DFT results

With r²SCAN+rVV10, we obtain for AsSe₂ in C2/m, monoclinic a hull distance of 41 meV/atom, a crystal binding energy relative to isolated atoms of 2.89 eV per atom and a density of 5.04 g/cm³. Calculations on the AlₓGa₁₋ₓAs (x = 0.6875)/Ge heterojunction on AlAs₀.₇₅P₀.₂₅(110) with HSE06 + spin-orbit coupling yield a VBO (Al₀.₆₈₇₅Ga₀.₃₁₂₅As relative to Ge) of -1.05 eV, a calculated E_g(Al₀.₆₈₇₅Ga₀.₃₁₂₅As) of 1.87 eV and a calculated E_g(Ge) of 0.668 eV. Calculations on zinc gallium selenide in P-42m, tetragonal with r2SCAN meta-GGA yield a minimum gallium–selenium bond distance d_min of 2.43 Å and a minimum zinc–selenium bond distance d_min of 2.46 Å. Calculations on NiNbO₄ in C2/m, monoclinic with r²SCAN+U yield a μ_0M_s of 0.16 T and a degree of spin polarisation at the Fermi energy of 100 %. With r²SCAN+rVV10, we obtain for CsLaZnSe3 in Cmcm a hull distance of 0.0 meV/atom, a crystal binding energy relative to isolated atoms of 4.14 eV per atom and a density of 4.94 g/cm³. With r²SCAN+rVV10, we obtain for Mg₃In₄Bi₅ in C2/m, monoclinic a resistivity–mean free path product along the worst axis of 34.6 ×10⁻¹⁶ Ω m². With DFT (PBEsol), we obtain for Sm₆IrO₁₂ in R-3, rhombohedral (remark: doubtful) a formation energy of -2.74 eV per atom. With r2SCAN meta-GGA, we obtain for Sr2P2TeO9 in P-1 an occupation n_3p per P atom of 1.1, a VBM-referenced center of mass of the occupied P 3p partial DOS of -4.82 eV, an occupation n_5s per Te atom of 1.5, a VBM-referenced center of mass of the occupied Te 5s partial DOS of -8.46 eV, an occupation n_5p per Te atom of 1.8 and a VBM-referenced center of mass of the occupied Te 5p partial DOS of -4.83 eV.